Calculated properties

Crystal & Space group & System & Functional & Remark & Result \\
\hline
Zr4SnS8 & R-3m & - & r²SCAN & - & G 30.2 GPa; E 73.4 GPa; negative ratio of transverse to axial strain 0.21; density 3.91 g/cm^3; bulk modulus 38.7 GPa; elastic anisotropy index Aᵁ 1.5 \\
Cs2ScPu3O12 & C2/m & - & r2SCAN+U & - & largest sphere-integrated spin magnetic moment 2.55 μ_B \\
CoAlPaO6 & P312 & - & HSE & - & calculated band gap 2.82 eV \\
In2Sn2S5 & P2_1/m & - & r2SCAN+rVV10 & - & density 5.09 g/cm^3; energy above the convex hull of competing phases 127 meV/atom; cohesive energy 3.60 eV atom⁻¹; DOS at E_F 0.27 per eV per atom \\
Ag2HgSnTe3S & Cm & electrons & HSE06+SOC & - & maximum PF/τ at 300 K with a Seebeck coefficient of at least 100 μV/K in magnitude 1.1 ×10¹⁰ W/(m K² s); maximum PF/τ at 600 K with a Seebeck coefficient of at least 100 μV/K in magnitude 8.8 ×10¹⁰ W/(m K² s); maximum PF/τ at 900 K with a Seebeck coefficient of at least 100 μV/K in magnitude 23 ×10¹⁰ W/(m K² s) \\
BaSr5Ag & P2_1/m & - & r²SCAN & - & calculated band gap 0.00 eV \\
FeCoRh4Ga2 & P4/mmm & - & r²SCAN & - & spectral position of the reflectivity minimum 620 nm; R_min at the reflectivity dip 53 % \\
Li2Mg7H8Te4 & I-4 & - & r²SCAN & - & density 2.79 g/cm^3; energy above the convex hull of competing phases 109 meV/atom; cohesive energy 2.56 eV atom⁻¹ \\
Pmmn TaNi3(001)/Pm-3m Mg3NF3(100) & - & - & r2SCAN+rVV10 with HSE06 band edges & this method failed a lab check: a barrier's change between two metals on one substrate & electron barrier height 2.45 eV; hole barrier height 3.03 eV \\
CdHgZn3S5 & R3m & - & PET-OMAD-S (machine-learned potential) & - & lowest zone-centre optic mode frequency (negative when imaginary) 26.65 cm-1; isotropic average of the lattice thermal conductivity tensor at 300 K 2.998 W/m·K; lattice contribution to the thermal conductivity normal to the c axis at 300 K 3.991 W/m·K; isotopically pure lattice thermal conductivity κ_pure at 300 K, averaged over x, y and z 3.110 W/m·K \\
ErMoF6 & Fm-3m & - & r2SCAN+U & - & bulk modulus 94 GPa \\
BaPd2Cd & Pmmn & - & r2SCAN+rVV10 & - & bulk modulus 47 GPa \\